At the PET-OMat-S (machine-learned potential) level, PdAg₅ in Cmmm shows a unit cell volume (12 atoms) of 207.8 Å³.
According to DFT (r2SCAN), Rb₂Pt₄Se₃S₃ in P1 has a unit cell volume (12 atoms) of 308.5 Å³ and a volume per atom of 25.71 Å³.